Simulation summary

Nb3PoI7 (space group P3m1) was studied in r2SCAN+rVV10, where its distance between the nearest niobium and iodine atoms equals 2.75 angstrom and its distance between the nearest niobium and polonium atoms equals 2.80 angstrom.
CaNi9Si2 (space group I41/amd) was studied in DFT (r2SCAN), where its distance between the nearest nickel and silicon atoms equals 2.31 angstrom and its distance between the nearest calcium and nickel atoms equals 2.99 angstrom.
PaNpO6 (space group I4/mmm) was studied in DFT (r2SCAN), where its distance between the nearest neptunium and oxygen atoms equals 1.92 angstrom and its distance between the nearest protactinium and oxygen atoms equals 1.97 angstrom.
Within r2SCAN+rVV10, α-SnS (space group Pnma) is found to have a distance between the nearest tin and sulfur atoms of 2.64 angstrom.